First-principles data

| crystal | symmetry | method | remark | result |
|---|---|---|---|---|
| Ca₂Rh | Fm3̄m | r²SCAN | - | unit cell volume (12 atoms) 325.5 Å³ |
| LaYAu₂ | Amm2 | r²SCAN | - | volume of the unit cell 206.0 Å³; number of formula units Z 2 |
| Rh2IrSn4 | C2/m | r²SCAN | - | unit cell volume 294.7 Å³; number of formula units Z 2 |
| Co2NiSi6 | Immm | PW91 | - | unit cell volume 236.1 Å³; number of formula units Z 2 |
| BaNbBiO₆ | P312 | HSE | - | volume of the conventional unit cell (9 atoms) 148.7 Å³; volume per atom 16.52 Å³ |
| RbVF₄ | P4/mbm | r²SCAN | - | unit cell volume 184.2 Å³; number of formula units Z 2; volume per atom 15.35 Å³ |
| HfNbTiN₃ | P312 | HISS | - | unit cell volume (12 atoms) 129.5 Å³ |
| Ti₃AlSi | Pm3̄m | GGA-PBE | - | unit cell volume 97.12 Å³; number of formula units Z 1 |
| Y3Pt4Sn4 | Immm | r²SCAN | - | unit cell volume (22 atoms) 483.8 Å³ |
| Lu₂S₂Te | Immm | r²SCAN | - | unit cell volume 281.7 Å³; number of atoms in the cell 10; volume per atom 28.17 Å³ |
| CuAlOSe | P4/nmm | HSE | - | volume of the unit cell 107.8 Å³; number of formula units Z 2; volume per atom 13.48 Å³ |
| PbSe | F4̄3m | LAK | - | unit cell volume 337.4 Å³; number of atoms in the cell 8 |
| Cu₂Sb₂Se₅ | C2/m | r2SCAN+D3(BJ) | - | volume of the conventional unit cell (Z = 2) 440.1 Å³ |
| Li₃Te₂ | P4mm | HSEsol+SOC | - | unit-cell volume 117.4 Å³; number of formula units Z 1; volume per atom 23.48 Å³ |
| Ge5C | I-4m2 | HSE | - | unit cell volume 225.9 Å³; number of atoms in the cell 12; volume per atom 18.83 Å³ |
| Ir₂Rh₃Al₅ | P4/mmm | GGA-PBEsol | - | unit cell volume (10 atoms) 132.2 Å³; volume per atom 13.22 Å³ |
| 15R-ZnS | - | Stillinger-Weber (force field) | - | cell volume (hexagonal axes, 30 atoms) 592.5 Å³ |
| Co₇Ni₃ | Amm2 | r²SCAN | - | unit cell volume 213.8 Å³; number of atoms in the cell 20 |
| ScOBr | P4/nmm | HSE06+D3 | - | unit cell volume (6 atoms) 136.4 Å³ |
| Pt2Cd3Sn | R3m | PET-MAD-S 1.6 (machine-learned potential) | - | volume of the unit cell (hexagonal axes) 391.6 Å³; number of atoms in the cell 18; volume per atom 21.76 Å³ |
| HfZr2Co3 | P-3m1 | r²SCAN | doubtful | volume of the conventional unit cell (Z = 2) 195.8 Å³ |
| La₂O₂(SO₄) | C2/c | rev-vdW-DF2 | - | volume of the unit cell 493.2 Å³; number of atoms in the cell 36 |
| MoMn₃B₄ | Pm | r²SCAN | - | conventional cell volume (Z = 1) 72.48 Å³ |
| MnCrAlB2 | C2/m | r²SCAN | - | unit cell volume 181.3 Å³; number of formula units Z 4 |